{"formula": "cubic perovskite potassium manganese trifluoride", "xc": "PBEsol", "conventional cell volume [Å³]": 72.15, "number of formula units Z": 1}
{"formula": "EuIr2Si2", "sg": "I4/mmm", "xc": "r²SCANh", "conventional cell volume [Å³]": 171.3, "number of formula units Z": 2, "volume per atom [Å³]": 17.13}
{"formula": "B20 manganese silicide", "sg": "P2_13", "xc": "SevenNet-l3i5 (machine-learned potential)", "conventional cell volume (Z = 4) [Å³]": 92.28, "volume per atom [Å³]": 11.54}
{"formula": "Bi1 La2 Li1 O6", "sg": "P2_1/c", "xc": "r²SCAN", "conventional cell volume (Z = 2) [Å³]": 274.4, "volume per atom [Å³]": 13.72}
{"formula": "Cr1 Ta4 W1", "sg": "P4/mmm", "xc": "HSE06", "conventional cell volume [Å³]": 99.44, "number of atoms in the cell": 6}
{"formula": "antifluorite K2O", "sg": "Fm-3m", "xc": "PBE", "conventional cell volume [Å³]": 271.9, "number of formula units Z": 4}
{"formula": "ordered Hf0.5Ti0.5O2", "sg": "C2/m", "xc": "r²SCAN", "conventional cell volume [Å³]": 304.4, "number of atoms in the cell": 24, "volume per atom [Å³]": 12.68}
{"formula": "In3 Y2", "sg": "Fdd2", "xc": "r²SCAN", "conventional cell volume (40 atoms) [Å³]": 1047}
{"formula": "As2 S17 Zn14", "sg": "Cm", "xc": "r²SCAN+rVV10", "conventional cell volume [Å³]": 1339, "number of formula units Z": 2}
{"formula": "Al7 As6 N1", "sg": "R3", "xc": "r²SCAN", "conventional cell volume (hexagonal axes, Z = 3) [Å³]": 859.3}
{"formula": "Ru2IrGa3", "sg": "P4/mmm", "xc": "r²SCAN", "conventional cell volume (6 atoms) [Å³]": 81.36}
{"formula": "Rb1 Te1", "sg": "Pbam", "xc": "SevenNet-l3i5 (machine-learned potential)", "conventional cell volume (8 atoms) [Å³]": 334.1, "volume per atom [Å³]": 41.76}
{"formula": "titanium orthosilicate", "sg": "Cmmm", "xc": "PET-OMAD-S (machine-learned potential)", "conventional cell volume [Å³]": 109.0, "number of atoms in the cell": 12}
{"formula": "Co4 Y1 Zn1 Zr2", "sg": "R-3m", "xc": "r²SCAN", "conventional cell volume (hexagonal axes) [Å³]": 376.9, "number of formula units Z": 3}
{"formula": "As1 B1 In2 Sb2", "sg": "P3m1", "xc": "PBE", "conventional cell volume [Å³]": 167.7, "number of atoms in the cell": 6}
{"formula": "Mg5 Pt4 Sn1", "sg": "P4/mmm", "xc": "r²SCAN", "conventional cell volume [Å³]": 169.6, "number of atoms in the cell": 10, "volume per atom [Å³]": 16.96}